When SnSr₆O₈ in No. 225 is calculated with DFT-HSE06, the volume of the unit cell (60 atoms) is 1036 Å³ and the volume per atom is 17.27 Å³. When CuBa₂S₃ in No. 71 is calculated with optB88-vdW, the volume of the unit cell is 324.5 Å³, the number of formula units Z is 2 and the volume per atom is 27.04 Å³. When ZnFeLu₂O₆ in No. 148 is calculated with DFT-HSE06, the volume of the unit cell (hexagonal axes) is 324.1 Å³ and the number of formula units Z is 3. We ran DFT-r2SCAN on Ti2Fe3Ir in P63/mmc and found that its volume of the unit cell is 166.7 Å³, its number of formula units Z is 2 and its volume per atom is 13.89 Å³. When PdIr₄La₇ in No. 8 is calculated with DFT-r2SCAN, the volume of the unit cell (24 atoms) is 680.2 Å³. When anatase-type SnO₂ in No. 141 is calculated with DFT-PBE, the volume of the unit cell (12 atoms) is 170.7 Å³. When PtIr2Au3 in P4mm is calculated with PET-MAD-S 1.6 (machine-learned potential), the volume of the unit cell is 96.57 Å³ and the number of atoms in the cell is 6. We ran DFT-PBEsol on Ag₂Y₂SeSTe₂ in No. 8 and found that its volume of the unit cell (16 atoms) is 406.3 Å³. We ran HISS on Pt₄Se₃S in No. 121 and found that its volume of the unit cell (16 atoms) is 330.6 Å³. We ran PET-OMat-S (machine-learned potential) on Mg₂SrTe₃ in No. 164 and found that its volume of the unit cell (6 atoms) is 181.1 Å³ and its volume per atom is 30.18 Å³. We ran DFT-r2SCAN on TiCr₂AsO₈ in No. 44 and found that its volume of the unit cell is 232.6 Å³, its number of atoms in the cell is 24 and its volume per atom is 9.690 Å³. When Ca₂Ba₂SiGeS₈ in No. 6 is calculated with DFT-r2SCAN, the volume of the unit cell is 354.7 Å³, the number of atoms in the cell is 14 and the volume per atom is 25.33 Å³. We ran HSE06+D3 on C₇H₇ClO₄ in No. 2 and found that its volume of the unit cell (38 atoms) is 390.7 Å³ and its volume per atom is 10.28 Å³. When RaSrSTe in R3m is calculated with DFT-PBEsol, the volume of the unit cell (hexagonal axes, 12 atoms) is 422.9 Å³ and the volume per atom is 35.24 Å³. When YGaTe3 in Cmc21 is calculated with HSE06+D3(BJ), the volume of the unit cell (20 atoms) is 639.7 Å³. When BiMnO in No. 166 is calculated with SevenNet-0 (machine-learned potential), the volume of the unit cell (hexagonal axes) is 365.2 Å³, the number of atoms in the cell is 18 and the volume per atom is 20.29 Å³.